Computed values

At the a learned potential, harmonic, on a structure that the potential relaxed and DFT didn't level, monoclinic LaCd$_{11}$Zn [C2/m] (element: La) shows a ratio of the lowest phonon gap's upper edge to its lower (1 if there is no gap) by a learned potential of 1, a zero-point energy by a learned potential of 17.4 meV per atom, a vibrational entropy at 298 K by a learned potential of 618 J/(mol K), a mean frequency of La's vibrations by a learned potential of 96 cm⁻¹ and a root-mean-square displacement of La along one axis at 298 K by a learned potential of 0.089 Å.
According to a learned potential, harmonic, on a structure that the potential relaxed and DFT didn't, Y3HgSe2 [Immm] has a ratio of the lowest phonon gap's upper edge to its lower (1 if there is no gap) by a learned potential of 1, a zero-point energy by a learned potential of 25.0 meV per atom and a vibrational entropy at 298 K by a learned potential of 229.8 J/(mol K).
At the a learned potential, harmonic, on a structure that the potential relaxed and DFT didn't level, rhombohedral Y$_2$N [R$\bar{3}$m] shows a ratio of the lowest phonon gap's upper edge to its lower (1 if there is no gap) by a learned potential of 1.417, a zero-point energy by a learned potential of 43.1 meV per atom and a vibrational entropy at 298 K by a learned potential of 80.4 J/(mol K).
According to PET-MAD, harmonic, on a structure that the potential relaxed and DFT didn't, rhombohedral Sr$_2$SnWO$_6$ [R$\bar{3}$] has a ratio of the lowest phonon gap's upper edge to its lower (1 if there is no gap) by a learned potential of 1.15, a zero-point energy by a learned potential of 57.6 meV per atom and a vibrational entropy at 298 K by a learned potential of 249 J/(mol K).